Calculated properties

crystal, space group, method, remark, result
orthorhombic Y4SnPTe2, Imma, PET-OMAD-S (machine-learned potential), -, volume of the unit cell 861.2 Å³; number of formula units Z 4
hexagonal MoSeTe, P-6m2, DFT (LDA), -, cell volume (6 atoms) 129.9 Å³; volume per atom 21.64 Å³
tetragonal MoV2, I4_1/amd, HISS, -, unit-cell volume (12 atoms) 165.1 Å³
orthorhombic W4Ru3Ir, Fmm2, DFT-PBEsol, -, unit-cell volume 467.5 Å³; number of atoms in the cell 32
Ca3Mg4Sn4, Immm, DFT (r2SCAN), -, unit cell volume (22 atoms) 581.9 Å³
tetragonal K3ZnH5, I4/mcm, PET-OMat-S (machine-learned potential), -, unit-cell volume (36 atoms) 640.6 Å³
Ca2Ir, Fm-3m, DFT-PBE, -, unit cell volume 326.0 Å³; number of formula units Z 4
hexagonal Mo3Ru2Ni, P-6m2, MACE-MPA-0 (machine-learned potential), -, cell volume V (Z = 1) 86.46 Å³
hexagonal GaTi4N3, P6_3/mmc, DFT-PBEsol, -, cell volume V 175.2 Å³; number of atoms in the cell 16
monoclinic Cd2MnTeO6, P2_1/c, hybrid DFT (HSE06), -, volume of the conventional unit cell (Z = 2) 239.0 Å³; volume per atom 11.95 Å³
hexagonal Ta2BS, P6_3/mmc, r2SCAN+rVV10, -, unit cell volume 111.4 Å³; number of formula units Z 2
orthorhombic Bi2Sb2SiO8, Pcca, DFT (r2SCAN), -, unit cell volume 800.3 Å³; number of atoms in the cell 52; volume per atom 15.39 Å³
C49 HfSi2, Cmcm, DFT (r2SCAN), -, unit cell volume (Z = 4) 194.4 Å³
hcp Ti, -, DFT-PBEsol, -, cell volume V (2 atoms) 33.26 Å³
tetragonal PbSi, I-4m2, DFT-PBE, -, cell volume V (4 atoms) 98.61 Å³
monoclinic TiGe2O6, C2, DFT-PBEsol, -, cell volume V 274.3 Å³; number of formula units Z 2; volume per atom 15.24 Å³
rhombohedral KAlC2O6, R-3, DFT (LDA), -, "unit cell volume (hexagonal axes, Z = 3) 324.6 Å³"
Cs2TaCl4I2, I4/mmm, DFT-PBEsol, -, conventional cell volume (18 atoms) 609.9 Å³
anatase-type ZrO2, I4_1/amd, MACE-MPA-0 (machine-learned potential), -, cell volume V 179.9 Å³; number of atoms in the cell 12
monoclinic BaWO4, P2_1/c, hybrid DFT (HSE06), -, cell volume (Z = 8) 731.5 Å³; volume per atom 15.24 Å³
monoclinic SrZr2F10, C2/c, DFT (r2SCAN), -, unit cell volume (Z = 4) 769.6 Å³
K2LiP, R3m, DFT-PBEsol, doubtful, conventional cell volume (hexagonal axes) 361.9 Å³; number of formula units Z 3
tetragonal Be2AuGaSe4, I-42m, MACE-MPA-0+D3(BJ) (machine-learned potential), -, unit cell volume (16 atoms) 325.5 Å³
tetragonal BSi2P, I-42d, hybrid DFT (HSE06), -, volume of the unit cell (Z = 4) 242.0 Å³